Calculated properties

Q: What does r²SCAN+rVV10 give for Ca5SnTe6 [No. 12]?
A: The per-atom electron population of the occupied Sn(5s) states is 1.9, the occupied Sn 5s band center relative to the valence band maximum is -5.25 eV, the per-atom electron population of the occupied Sn(5p) states is 1.8, the per-atom electron population of the occupied Te(5s) states is 1.8, the occupied Te 5s band center relative to the valence band maximum is -10.32 eV and the per-atom electron population of the occupied Te(5p) states is 5.2.

Task: estimate the PBEsol result for InGaN2 [No. 122] ((001) plane strained biaxially by +1%, remaining dimensions unchanged).
Answer: ΔE vs. the undeformed cell 2.735 meV atom⁻¹ and mean in-plane normal stress in the tension-positive convention 3.354 GPa

Task: estimate the r²SCAN with spin–orbit coupling result for holes in PbGe4O9 [C2].
Answer: thermopower S with 1e+18 carriers/cm³ at 900 K 827 uV/K, thermopower S with 1e+19 carriers/cm³ at 900 K 629 uV/K, thermopower S with 1e+20 carriers/cm³ at 900 K 430 uV/K and thermopower S with 1e+21 carriers/cm³ at 900 K 231 uV/K

Q: What does r²SCAN+rVV10 give for P3_121 Se(10-10) on R-3m Sb2Te3(0001)?
A: The interfacial work of separation is 0.24 J m-2, the shortest nearest-neighbour distance across the interface is 3.37 angstrom and the interface dipole potential is 0.06 eV.

Q: What does r2SCAN give for Y6AgAl5 [No. 65]?
A: The modulus of rigidity is 34.4 GPa, the E-modulus is 88.1 GPa, the Poisson's ratio (μ) is 0.28, the crystal density is 4.54 g/cc, the bulk modulus under hydrostatic loading is 67.3 GPa and the universal anisotropy index A^U is 3.8.

Task: estimate the r2SCAN result for NbRu2Pt [No. 123].
Answer: reflectivity (450 nm) 67 %, reflectivity (550 nm) 65 %, reflectivity (633 nm) 63 % and reflectivity (650 nm) 62 %

Q: What does HSE06 give for a thin film exposing the (111) face of SrTl3 (thickness t ≈ 8 Å)?
A: The calculated bandgap is 0.00 eV.

Q: What does r²SCAN with HSE06 band edges give for a Vac_Al center in Al5As3S3 [No. 25] (Wyckoff position 1a (0, 0, 0)) (remark: further charges may be stable)?
A: The number of unpaired electrons per defect of charge +1 is 0.00, the number of unpaired electrons per defect of charge -2 is 1 and the number of unpaired electrons per defect of charge -3 is 0.00.

Q: What does r2SCAN give for Fe3NS2 [No. 5]?
A: The energy above the lowest-energy combination of other phases is 59 meV atom⁻¹ and the Fermi-level density of states is 0.25 per eV per atom.

Q: What does r2SCAN give for Ta4VRe6Si [No. 38]?
A: The atomic volume is 15.4 Å3/atom.

Q: What does r²SCAN with HSE06 band edges give for C on N's site in MgB9N [R-3m]?
A: The luminescence band width at 300 K for capture of a hole by the defect with charge -1 is 0.46 eV.

Task: estimate the r2SCAN result for a Ti2WB4(105) slab [No. 44].
Answer: γ_surf 3.44 J m-2

Task: estimate the MACE-MPA-0 (machine-learned potential) result for Ba3Sn8Bi [No. 156].
Answer: ΔE_f -0.41 eV atom⁻¹

Task: estimate the r2SCAN result for FeCoRuSi [No. 216].
Answer: crystal density 8.50 g/cc

Q: What does GW (G0W0@r²SCAN) give for α-LiAlO2 [R-3m] (start: r²SCAN)?
A: The calculated bandgap is 10.10 eV.

Task: estimate the r2SCAN result for Li3PrPm2Se6 [C2/m].
Answer: shortest Li–Se bond length 2.86 angstrom, shortest Pm–Se bond length 2.94 angstrom and shortest Pr–Se bond length 2.97 angstrom